Simulation summary

Compound  Symmetry  Theory  Result
Ca$_{5}$TiN$_{4}$F$_{2}$  Amm2  r2SCAN  calculated band gap 2.2 eV
CmSe$_{2}$  Fm-3m  PBEsol  density of states within about 0.2 eV of the Fermi level 0.686 states/eV per atom; mean Fermi velocity 3.851 10⁵ m/s; spin polarisation near the Fermi level 12.39 %; largest spin moment on one atom 6.439 μB
Fr$_{2}$KLaCl$_{6}$  Fm-3m  r2SCAN+rVV10  band centre from the valence band top (filled shells, Cl 3p) -0.68 eV
CoPdF$_{6}$  R-3  r2SCAN+U  electron density of states mass 8.9 m_e; effective density of conduction states at 300 K 6.7e+20 per cm³; distance to the next conduction band of its spin 0.17 eV; distance to the conduction bottom of the other spin 0.03 eV; hole mass 6.3 m_e; hole density of states mass 16 m_e